DFT results

BaSrMg2O8 [C2], 1/1 superlattice by HSE06 hybrid DFT => avg. distance from Sr to its 8 NNs 2.535 Å, avg. distance from Ba to its 8 NNs 2.653 Å